DFT results

hybrid DFT (HSE06) predicts that a P substitutional neighboring a Sn substitutional in diamond-cubic germanium (Fd-3m) has a total spin moment for q = +1 of 0 Bohr magnetons.
hybrid DFT (HSE06) predicts that C incorporated on the O sublattice neighboring Zr incorporated on the Al sublattice in corundum (aluminium oxide) (remark: C_O–Zr_Al(+4) may not be converged; the host may rearrange around C_O–Zr_Al(+4)) has a total spin moment for q = +4 of 1 Bohr magnetons.
hybrid DFT (HSE06) predicts that O incorporated on the P sublattice neighboring Te incorporated on the P sublattice in zinc-blende gallium monophosphide has a total spin moment for q = +2 of 0 Bohr magnetons.
hybrid DFT (HSE06) gives Sn incorporated on the Ga sublattice neighboring Sn incorporated on the Ga sublattice in InGaZnO4 (indium gallium zinc oxide) (P2/m) (long-range-ordered alloy) a total spin moment for q = +2 of 0 Bohr magnetons.
hybrid DFT (HSE06) gives F incorporated on the O sublattice neighboring a Zr vacancy in HfZrO4 (hafnium zirconate) (Pc) (long-range-ordered alloy) (remark: F_O–v_Zr(+1) can rearrange into a lower defect; the host may rearrange around F_O–v_Zr(+1); F_O–v_Zr can rearrange into a lower defect) a total spin moment for q = +1 of 0 Bohr magnetons.
hybrid DFT (HSE06) gives Mg on Si's site next to Ti on Si's site in beta-Si3N4 (P63/m) (remark: the host may rearrange around Mg_Si–Ti_Si(+1)) a total spin moment for q = +1 of 1 Bohr magnetons.
hybrid DFT (HSE06) gives Al incorporated on the Sn sublattice neighboring F incorporated on the O sublattice in cassiterite (tin(IV) oxide) a total spin moment for q = +1 of 1 Bohr magnetons and a total spin moment for q = 0 of 0 Bohr magnetons.
hybrid DFT (HSE06) gives Si incorporated on the Ga sublattice neighboring interstitial H in β-gallia (C2/m) a total spin moment for q = +2 of 0 Bohr magnetons and a total spin moment for q = 0 of 0 Bohr magnetons.
hybrid DFT (HSE06) predicts that the S–vacancy pair in diamond cubic elemental silicon (Fd-3m) (remark: another spin is within 0.1 eV) has a total spin moment for q = 0 of 0 Bohr magnetons.
hybrid DFT (HSE06) gives Cl on O's site next to Mg on Zr's site in monoclinic ZrO2 (P21/c) a total spin moment for q = +3 of 0 Bohr magnetons, a total spin moment for q = -1 of 0 Bohr magnetons and a total spin moment for q = -2 of 1 Bohr magnetons.
hybrid DFT (HSE06) predicts that Re on W's site next to interstitial H in 2H-WS2 (P63/mmc) has a total spin moment for q = +2 of 0 Bohr magnetons and a total spin moment for q = 0 of 0 Bohr magnetons.